Computed values

| Compound | Space group | System | Functional | Remark | Result |
|---|---|---|---|---|---|
| orthorhombic VOCl | Pmmn | - | HSE06+D3(BJ) | - | net spin moment 0.67 μ_B/atom |
| triclinic MgMn₄Si₈O₂₂ | P1 | - | r²SCAN+U shifted to the HSE06 gap | - | calculated onset–gap separation (E_onset − E_gap) 0.00 eV; energy at which direct absorption first reaches 10 per micrometre 2.22 eV; direct contribution to the absorption coefficient at 589 nm 0.00 per μm; ideal solar cell efficiency for a 0.5 μm thick absorber with direct absorption only 12.4 % |
| HPTeO5 | P-1 | - | r2SCAN | - | E_above_hull 107 meV atom⁻¹; cohesive energy 4.29 eV/atom; density 3.88 g/cm3; SOC-corrected formation energy -1.506 eV/atom |
| tetragonal Nb₄VNi₄P₄ | I4/m | - | r2SCAN | - | V_zz(Nb) 2.66 ×10²¹ V/m²; asymmetry parameter of the electric field gradient at Nb 0.78; modulus of the niobium nuclear quadrupole coupling e²Qq/h 20.6 MHz; highest NQR transition frequency for Nb 3.26 MHz; V_zz(V) -1.90 ×10²¹ V/m²; asymmetry parameter of the electric field gradient at V 0.00 |
| tetragonal HfTiAgAu | P4mm | - | r2SCAN | - | nearest-neighbour bond length d(Ti–Ag) 2.79 angstrom; nearest-neighbour bond length d(Hf–Au) 2.84 angstrom |
| hexagonal Eu₇Cl₂F₁₂ | P6̄ | Eu-151 Moessbauer spectrometry | r2SCAN | - | average isomer shift relative to EuF₃ -14.6 mm/s |
| tetragonal Ta₈Ru₃Zn | P4/mmm | pressurized to 12 GPa | r2SCAN | - | volume 15.7 A^3/atom |
| rhombohedral Ca₂BiBr | R3̄m | -1% strain applied along the [0001] axis | LDA | - | lowest zone-center optical phonon frequency (negative if imaginary) 54.15 1/cm |
| cubic ordered Mg₀.₂₅Zn₀.₇₅O | P4̄3m | - | PBEsol | - | volume 11.8 A^3/atom |
| Ni2GaGeO6 | R3 | neutral Ni vacancy (site 1 of 2), 40-atom cell, from the pure elements | HSE06 | doubtful: it includes the strain energy of another functional's geometry | formation energy 4.64 eV |
| monolayer TiS3 on Co(0001) | - | - | r²SCAN+rVV10 | the sheet didn't stay whole | unrelaxed interfacial cleavage energy 2.41 J m⁻²; interfacial spacing 1.97 angstrom; work function Φ of the contact 5.06 eV; ΔE_vac on adding the sheet -0.0827 eV |
| orthorhombic BiTaO₄ | Pnna | temperature: 600, bands: hse06, doping: 19 | Boltzmann transport at a constant relaxation time (r²SCAN's bands fitted to HSE06's, with spin-orbit coupling) | - | Seebeck coefficient at 600 K and an electron concentration of 10¹⁹ cm⁻³ in the constant relaxation time approximation -482 μV K⁻¹; conductivity effective mass m*_c for 10¹⁹ cm⁻³ n-type doping at 600 K 1.87 m₀; N_v*K* (n-type, 10¹⁹ cm⁻³, 600 K) 1.2; doping-optimized n-type power factor at 600 K for a 10 fs scattering time 17.7 μW/(cm K²); n-type PF_max (best axis, 600 K, τ = 10 fs) 26.5 μW/(cm K²); n-type power factor anisotropy at 600 K (best-axis peak over worst-axis value at the same doping) 3.0 |
| Sr6CaZr(BO3)6 | R-3 | - | r²SCAN with HSE06 band edges | - | p-type pinning energy E_pin(p) − E_VBM 1.81 eV; n-type pinning energy below the conduction band minimum 1.64 eV |
| orthorhombic CoCO₃ | Pnma | absolute temperature 600 K | r²SCAN+U | - | single-grain lattice thermal conductivity κ_l (a axis, 100 nm grain) 2.7 W/m·K; κ_L along b in a single 100 nm grain 3.3 W/m·K; lattice thermal conductivity along the c axis within a single 100 nm grain 2.7 W/m·K |
| rutile GeO₂ | P4₂/mnm | V_O–As_Ge pair | HSE06 | - | complex binding energy for Fermi level at the valence band maximum (energy cost of separating the pair) -0.80 eV; complex binding energy for Fermi level in the middle of the gap (energy cost of separating the pair) -0.05 eV; complex binding energy for Fermi level at the conduction band minimum (energy cost of separating the pair) 1.43 eV; complex binding energy for neutral pair from neutral constituents (energy cost of separating the pair) 1.54 eV |
| cubic CrZn₇ | Fm3̄m | - | r2SCAN | - | volume magnetization μ_0M 0.00 T; modulus of the electron spin polarization P(E_F) 0.00 % |
| orthorhombic Nb₄BeC₂ | Cmcm | - | r2SCAN | - | ⟨ε_2^inter⟩ (λ = 800–2500 nm) 37.2; average 700–1350 nm optical absorption per particle volume for a small spherical nanoparticle in water 4.8 μm² per μm³; average 400–700 nm optical absorption per particle volume for a small spherical nanoparticle in water 12.6 μm² per μm³ |
| tetragonal ordered Ag₂Te₀.₅Se₀.₅ | P4mm | - | SCAN+rVV10 | - | hole conductivity effective mass (directional harmonic mean) 0.315 m₀ |
| Rb3KAu2Bi2 | Pm | - | r²SCAN+rVV10 | - | hole eff. mass (9° from [101]) 1.3 m₀; hole effective mass along [010] 2.3 m₀; hole eff. mass (5° from [101̄]) 3.5 m₀ |
| MgPd8P2 | C2/m | - | r2SCAN | - | Bader partial charge averaged over Mg sites 1.60 e; Bader partial charge averaged over Pd sites -0.22 e; Bader partial charge averaged over P sites 0.10 e |
| monoclinic SrS₂ | C2/c | - | PBEsol | - | volume 24.6 A^3/atom |
| tetragonal CoGeTeO₆ | P4₂nm | - | r²SCAN+U | - | relative mass loss Δm/m_0 for the first O₂ release step 3.9 % |
| Sr5As3H | P63/mcm | - | r²SCAN+rVV10 | - | density 4.52 g/cm3 |
| scheelite-type SrCrO₄ | - | point defect V_Sr, growth conditions giving the lowest defect formation energy | r²SCAN with HSE06 band edges | - | defect formation energy with E_F halfway between the VBM and CBM 3.47 eV |